KPd2O3 [R-3m], at 600 K
functional: r2SCAN
a-axis lattice thermal conductivity of a single 100 nm grain: 4.4 W m-1 K-1
b-axis lattice thermal conductivity of a single 100 nm grain: 4.4 W m-1 K-1
single-grain lattice thermal conductivity κl (c axis, 100 nm grain): 1.0 W m-1 K-1

ZnGeAsP [R3m], calculated at 300 K
functional: r2SCAN
remark: metallic, and in good metals electrons carry most of the heat; the lattice part leaves out scattering by electrons, so may be too high
a-axis lattice thermal conductivity of a single 100 nm grain: 11 W m-1 K-1
b-axis lattice thermal conductivity of a single 100 nm grain: 11 W m-1 K-1
single-grain lattice thermal conductivity κl (c axis, 100 nm grain): 5.6 W m-1 K-1

Na3Ca2BiO6 [Fddd], at 300 K
functional: r2SCAN
a-axis lattice thermal conductivity of a single 100 nm grain: 2.7 W m-1 K-1
b-axis lattice thermal conductivity of a single 100 nm grain: 2.5 W m-1 K-1
single-grain lattice thermal conductivity κl (c axis, 100 nm grain): 2.3 W m-1 K-1

3R-AgScO₂, calculated at 300 K
functional: r2SCAN
a-axis lattice thermal conductivity of a single 100 nm grain: 14 W m-1 K-1
b-axis lattice thermal conductivity of a single 100 nm grain: 14 W m-1 K-1
single-grain lattice thermal conductivity κl (c axis, 100 nm grain): 16 W m-1 K-1